Formula; Space group; System; Theory; Remark; Result; experiment
HfSb2; Pnnm; no spin; r2SCAN+rVV10; -; "theoretical density 9.74 g/cm^3; atomisation energy per atom 4.59 eV atom⁻¹; DOS at the Fermi level 0.172 per eV per atom"; -
Sr2PtGa; R3m; -; rev-vdW-DF2; -; "theoretical density 5.54 g/cm^3; energy relative to the most stable decomposition products 38 meV atom⁻¹; DOS at the Fermi level 0.88 per eV per atom"; -
Y11Ti9N20; P3; NSP calculation; DFT (r2SCAN); -; "theoretical density 5.49 g/cm^3; atomisation energy per atom 6.41 eV atom⁻¹; DOS at the Fermi level 0.233 per eV per atom"; -
gamma-germanium(II) telluride; -; -; r2SCAN+rVV10; -; "theoretical density 6.22 g/cm^3; atomisation energy per atom 3.29 eV atom⁻¹"; GeTe (R3m): density 6.14 g/cm³, cohesive energy 3.05 eV per atom (heats of formation)
FePtO3; R-3; -; DFT (r2SCAN); not the ground state; "theoretical density 9.115 g/cm^3; mean distance to the closest neighbouring atom 2.001 angstrom; unit-cell parameter a 5.219 angstrom; unit-cell edge length c 13.85 angstrom; average distance from the Fe site to its 6 nearest neighbors 2.091 angstrom"; -
Cu2ZnSiTe4; Pc; -; DFT (r2SCAN); -; "theoretical density 5.71 g/cm^3; energy relative to the most stable decomposition products 13 meV atom⁻¹; atomisation energy per atom 3.10 eV atom⁻¹"; Cu2ZnSiTe4 (stannite, I-42m): density 5.77 g/cm³ (300 K, X-ray)
LuRhO3 perovskite; -; -; DFT (r2SCAN); -; "theoretical density 9.73 g/cm^3; energy relative to the most stable decomposition products -34 meV atom⁻¹; atomisation energy per atom 6.03 eV atom⁻¹"; -
a-ZrYOx (Zr:Y = 82:18); -; -; r2SCAN+rVV10; a learned potential made the glass; "density (d) 5.462 g/cm^3; Young's modulus 134.893 GPa; mean cation coordination number 6.564; average bond length 2.162 angstrom; formation energy per atom (E_form) -3.712 eV atom⁻¹"; -
BiMgSeI3; P3m1; -; r2SCAN+rVV10; -; "theoretical density 5.55 g/cm^3; energy relative to the most stable decomposition products 6 meV atom⁻¹; atomisation energy per atom 2.75 eV atom⁻¹"; -
ZrZnBi2; C2/m; -; r2SCAN+rVV10; -; "theoretical density 9.97 g/cm^3; energy relative to the most stable decomposition products 47 meV atom⁻¹; atomisation energy per atom 3.45 eV atom⁻¹; DOS at the Fermi level 0.29 per eV per atom"; -
KMoOCl2F3; P-1; -; rev-vdW-DF2; -; "theoretical density 2.94 g/cm^3; energy relative to the most stable decomposition products 17 meV atom⁻¹"; -
Al31Ge16AsTe16; P2; -; DFT (r2SCAN); -; "theoretical density 3.98 g/cm^3; energy relative to the most stable decomposition products 40 meV atom⁻¹; atomisation energy per atom 3.57 eV atom⁻¹"; -